DFT results

Within HSE06, NiTiTeO6 (P-31c) is found to have a largest sphere-integrated Ni moment magnitude of 1.77 μB. amorphous ZrO2-HfO2 (molar ratio 64:36) was studied in r2SCAN+rVV10 (remark: a learned potential made the glass), where its 300 K min. thermal conductivity (Cahill-Pohl) equals 1.0 W/mK, its Cahill-Pohl lower limit to the thermal conductivity at high T equals 1.1 W/mK, its longitudinal elastic wave speed equals 5.40 km/s and its transverse sound velocity equals 2.78 km/s. Ca_Na in NaBaAgSnSe4 (I-4) (1 in 4) was studied in HSE06 (remark: doubtful: it includes the strain energy of another functional's geometry), where its substitution energy E_sub equals -0.10 eV. Within r2SCAN, In2Al3As3P2 (R3m) (at 4.5 GPa) is found to have a lowest Γ-point phonon frequency excluding acoustic modes (imaginary reported as negative) of 40.82 cm-1, an ε∞ (isotropic average) of 8.527, a polarization-averaged long-wavelength refractive index of 2.920 and a refractive index difference ne − no of 0.038. AuAlS2 (P2/c) was studied in PET-MAD-S 1.6 (machine-learned potential), where its arithmetic mean of the Voigt and Reuss shear moduli equals 40.87 GPa, its isotropic Young's modulus in the Voigt–Reuss–Hill (VRH) scheme equals 106.0 GPa, its Poisson's ratio (Voigt–Reuss–Hill average) equals 0.297, its longitudinal wave speed cL in a polycrystal equals 4.720 km/s, its isotropic aggregate VS equals 2.538 km/s and its Debye temperature from elastic constants equals 317.0 K. BaPtZn4 (Pmma) was studied in r2SCAN, where its imaginary dielectric function ε2 (interband only) at 0.5 eV equals 84, its imaginary dielectric function ε2 (interband only) at 0.75 eV equals 46, its imaginary dielectric function ε2 (interband only) at 1 eV equals 39, its imaginary dielectric function ε2 (interband only) at 1.25 eV equals 28, its imaginary dielectric function ε2 (interband only) at 1.5 eV equals 18 and its imaginary dielectric function ε2 (interband only) at 2 eV equals 10. CeVO4Cl (C2/m) (at 300 K) was studied in r2SCAN, where its κ_lat (a axis) equals 2.8 W/mK, its κL along b equals 2.4 W/mK and its lattice thermal conductivity κl in the c direction equals 3.1 W/mK. MgPt2Au (P4/mmm) was studied in r2SCAN, where its electronic DOS at the Fermi energy equals 0.58 per eV per atom. K2MnInCl6 (P-1) was studied in r2SCAN+U+rVV10, where its V/N equals 27.2 A^3/atom. Ca2CrRe2O12 (C2/c) was studied in DD-r2SCANH with spin-orbit coupling, where its DD-r2SCANH minimum direct gap minus fundamental gap equals 0.00 eV. Within r2SCAN, HfZr2N (Cmc21) is found to have a L* of 79, a CIELAB a* of -2, a CIELAB b* of 4 and a colour coordinate C* (CIELAB) of 5. FeTi2Ga2 (P4/mbm) was studied in r2SCAN, where its heat of formation equals -0.35 eV atom⁻¹.